At the r²SCAN+U and HSE06 level, nickel aluminate (space group P4122) (remark: signs depend on the cell's orientation) shows a d14 coefficient of 0.2 pC/N.

According to DFT-r2SCAN, ordered Hf0.5Ti0.5O2 (space group P1) (remark: signs depend on the cell's orientation) has a d31 coefficient of -1.2 pC/N, a d32 coefficient of 1.5 pC/N, a d33 coefficient of 0.3 pC/N, a d34 coefficient of 14.7 pC/N, a d35 coefficient of 1.5 pC/N and a d36 coefficient of 2.6 pC/N.

At the DFT-r2SCAN level, Ca8N4S (space group F-43m) (remark: signs depend on the cell's orientation) shows a d14 coefficient of -16.9 pC/N.

According to DFT-r2SCAN, Mg3Al14O24 (space group Cm) (remark: signs depend on the cell's orientation) has a d31 coefficient of 0.2 pC/N, a d32 coefficient of -0.6 pC/N, a d33 coefficient of 0.7 pC/N and a d35 coefficient of 0.0 pC/N.

According to DFT-r2SCAN, La11Y5O24 (space group C2) (remark: signs depend on the cell's orientation) has a d14 coefficient of 0.3 pC/N, a d16 coefficient of 0.2 pC/N, a d21 coefficient of 0.0 pC/N, a d22 coefficient of 0.4 pC/N, a d23 coefficient of 0.2 pC/N and a d25 coefficient of 0.3 pC/N.

According to DFT-r2SCAN, ZnGaON (space group Pmc21) (remark: signs depend on the cell's orientation) has a d15 coefficient of 5.9 pC/N, a d24 coefficient of 5.9 pC/N, a d31 coefficient of 2.7 pC/N, a d32 coefficient of 2.4 pC/N and a d33 coefficient of -3.9 pC/N.

At the r²SCAN+U and HSE06 level, NiV3O8 (space group P1) (remark: signs depend on the cell's orientation) shows a d21 coefficient of 3.5 pC/N, a d22 coefficient of 1.0 pC/N, a d23 coefficient of -2.5 pC/N, a d24 coefficient of 3.1 pC/N, a d25 coefficient of -1.8 pC/N and a d26 coefficient of -0.2 pC/N.

At the DFT-r2SCAN level, wurtzite-stannite copper zinc germanium sulfide (space group Pmn21) (remark: signs depend on the cell's orientation) shows a d15 coefficient of -1.4 pC/N, a d24 coefficient of -1.1 pC/N, a d31 coefficient of -0.5 pC/N, a d32 coefficient of -1.2 pC/N and a d33 coefficient of 1.4 pC/N.

At the r²SCAN+rVV10 and r²SCAN level, ordered SnSe0.75S0.25 (space group Pm) (remark: signs depend on the cell's orientation) shows a d11 coefficient of -6.0 pC/N, a d12 coefficient of 1.2 pC/N, a d13 coefficient of 3.5 pC/N, a d15 coefficient of -1.0 pC/N, a d24 coefficient of 2.2 pC/N and a d26 coefficient of -3.9 pC/N.

According to DFT-r2SCAN, Sr2ScInS5 (space group Cmc21) (remark: signs depend on the cell's orientation) has a d15 coefficient of 8.0 pC/N, a d24 coefficient of 7.6 pC/N, a d31 coefficient of -0.8 pC/N, a d32 coefficient of 1.4 pC/N and a d33 coefficient of 9.6 pC/N.

According to DFT-r2SCAN, Sr3Ga3Ge2TaO14 (space group P321) (remark: signs depend on the cell's orientation) has a d11 coefficient of -4.4 pC/N and a d14 coefficient of -0.2 pC/N.

According to r²SCAN+U, SrLaCoO4 (space group I4mm) (remark: signs depend on the cell's orientation) has a d15 coefficient of 2.0 pC/N, a d31 coefficient of 2.0 pC/N and a d33 coefficient of -5.0 pC/N.

At the DFT-r2SCAN level, ordered FeSe1.5S0.5 (space group Pm) (remark: signs depend on the cell's orientation) shows a d11 coefficient of -0.1 pC/N, a d12 coefficient of 0.7 pC/N, a d13 coefficient of 0.1 pC/N, a d15 coefficient of 0.5 pC/N, a d24 coefficient of 0.5 pC/N and a d26 coefficient of 0.3 pC/N.

At the DFT-r2SCAN level, BaBe2Si2O7 (space group Pmn21) (remark: signs depend on the cell's orientation) shows a d15 coefficient of 0.6 pC/N, a d24 coefficient of -0.2 pC/N, a d31 coefficient of 1.0 pC/N, a d32 coefficient of 0.3 pC/N and a d33 coefficient of 3.6 pC/N.

At the r²SCAN+rVV10 and r²SCAN level, FeTa2S6 (space group Cm) (remark: signs depend on the cell's orientation) shows a d31 coefficient of 0.1 pC/N, a d32 coefficient of 0.0 pC/N, a d33 coefficient of -1.7 pC/N and a d35 coefficient of 0.1 pC/N.

At the DFT-r2SCAN level, Li7NbO6 (space group R3) (remark: signs depend on the cell's orientation) shows a d11 coefficient of 3.6 pC/N, a d14 coefficient of 1.5 pC/N, a d15 coefficient of -5.7 pC/N, a d22 coefficient of -4.9 pC/N, a d31 coefficient of -0.3 pC/N and a d33 coefficient of 0.1 pC/N.

At the r²SCAN+U and HSE06 level, Zn3CoFe8O16 (space group P-4m2) (remark: signs depend on the cell's orientation) shows a d15 coefficient of 0.1 pC/N and a d31 coefficient of 0.1 pC/N.

According to DFT-r2SCAN, GaSi3C3N (space group Pm) (remark: signs depend on the cell's orientation) has a d11 coefficient of 0.9 pC/N, a d12 coefficient of -0.3 pC/N, a d13 coefficient of -0.4 pC/N, a d15 coefficient of -0.3 pC/N, a d24 coefficient of 0.3 pC/N and a d26 coefficient of -0.4 pC/N.

At the DFT-r2SCAN level, TeSO4 (space group Cc) (remark: signs depend on the cell's orientation) shows a d31 coefficient of 30.1 pC/N, a d32 coefficient of -13.9 pC/N, a d33 coefficient of -23.8 pC/N and a d35 coefficient of -124 pC/N.

According to r²SCAN+rVV10 and r²SCAN, Ag2GeSe2S (space group Cmc21) (remark: signs depend on the cell's orientation) has a d15 coefficient of -14.2 pC/N, a d24 coefficient of -9.7 pC/N, a d31 coefficient of -1.6 pC/N, a d32 coefficient of -2.5 pC/N and a d33 coefficient of 1.0 pC/N.

According to DFT-r2SCAN, beta-barium metaphosphate (remark: signs depend on the cell's orientation) has a d14 coefficient of 1.6 pC/N, a d25 coefficient of 3.7 pC/N and a d36 coefficient of 0.5 pC/N.

According to DFT-r2SCAN, CuZnGaSe3 (space group Cm) (remark: signs depend on the cell's orientation) has a d31 coefficient of 0.0 pC/N, a d32 coefficient of 0.3 pC/N, a d33 coefficient of 0.0 pC/N and a d35 coefficient of 0.0 pC/N.

At the r²SCAN and HSE06 level, La3BeCrS7 (space group P63) (remark: signs depend on the cell's orientation) shows a d14 coefficient of -4.0 pC/N, a d15 coefficient of 4.4 pC/N, a d31 coefficient of 6.3 pC/N and a d33 coefficient of -20.5 pC/N.

At the DFT-r2SCAN level, AgGaAl4S8 (space group P-42m) (remark: signs depend on the cell's orientation) shows a d14 coefficient of -6.2 pC/N and a d36 coefficient of -3.4 pC/N.